## orthorhombic SnSeS (Pmn21)
r2SCAN+rVV10 results
single-layer electron affinity: 5.20 eV
overall nucleus-to-nucleus thickness of the 2D sheet: 3.20 Å
layer strain upon isolation from the bulk: -0.2 %
basal spacing of the crystal: 6.13 Å
shortest interlayer contact distance d_min: 3.68 Å

## tetragonal cadmium indium selenide (CdIn2Se4) (I-42m)
r2SCAN and r2SCAN+rVV10 results
static dielectric constant: 10.3

## rhombohedral Rb2Os3TaO12 (R-3m)
r2SCAN shifted to the HSE06 gap results
theoretical excess of the optical onset over the energy gap: 0.01 eV
photon energy hν at the 10 per micron onset of direct absorption: 1.01 eV
optical absorption coefficient for vertical transitions at a wavelength of 589 nm: 51 per μm
ideal solar cell efficiency for a 0.5 μm thick absorber with direct absorption only: 31.0 %

## triclinic CaMg3Ta2N6 (P1), cell parameters taken from CaMg3As2N6
DFT (r2SCAN) results
static dielectric constant: 8.9

## rhombohedral MoS2(0001) covered by hexagonal La(0001)
r2SCAN+rVV10 results
remark: this method failed a lab check: work of separation
work of separation: 1.40 J/m2

## tetragonal GaZrSe (P4/nmm)
DFT (r2SCAN) results
heat of formation: -1.08 eV per atom

## NbV5Cr6 (Immm)
DFT (r2SCAN) results
N(EF): 0.98 per eV per atom

## amorphous Al-N (50 at.% N, balance Al), Ag_i center, average over sites
hybrid DFT (HSE06) results
remark: this method missed its lab check in oxides; a learned potential made the glass
unrelaxed charge transition level from E_VBM, +2 → +1 in the +2 geometry: 0.81 eV
vertical charge transition level below the CBM, charge +2 to +1: 2.73 eV

## amorphous Si56Ca32Y12 oxide
r2SCAN+rVV10 results
remark: a learned potential made the glass; this method failed its lab check; its conductivities tend to be low
Allen–Feldman (AF) thermal conductivity at T = 300 K: 0.787 W m-1 K-1
heat diffusivity at 300 K: 0.385 mm²/s

## ZrAgAuZn (F-43m)
DFT (r2SCAN) results
mean Bader atomic volume of zirconium: 13.8 Å3
mean Bader atomic volume of silver: 19.2 Å3
mean Bader atomic volume of gold: 23.5 Å3
mean Bader atomic volume of zinc: 14.1 Å3

## trigonal Ge2Y2S5 (P-3m1)
rVV10 results
hole effective mass (harmonic mean over directions): 0.717 m0
arithmetic mean of the Voigt and Reuss shear moduli: 21.24 GPa
Young's modulus (Voigt–Reuss–Hill average): 54.72 GPa
C11: 101.5 GPa
C12: 28.77 GPa

## MgCrAs2O7 (P21/c)
r2SCAN+U results
mean Bader atomic volume of magnesium: 4.9 Å3
mean Bader atomic volume of chromium: 11.6 Å3
mean Bader atomic volume of arsenic: 7.4 Å3
mean Bader atomic volume of oxygen: 14.9 Å3